Simulation summary

At the r2SCAN+rVV10 level, Imma Zn2SnO4(001) [spinel (100)] on C2/m AlWO4(20-1) shows a shortest distance across the interface of 2.14 Å. According to r2SCAN+rVV10, a film of rhombohedral IrF₃(0001) on cubic Si(111) has a shortest distance across the interface of 1.66 Å. According to r2SCAN+rVV10, a film of tetragonal TiAlN₂(110) [rock salt (100)] on orthorhombic Sr₂Si(001) has a shortest distance across the interface of 2.37 Å and an interfacial dipole of 0.51 eV. At the r2SCAN+rVV10 level, P6/mmm YGa2(0001) on P-31m SrSb2O6(10-11) shows a shortest distance across the interface of 2.11 Å and an interfacial dipole of -0.408 eV.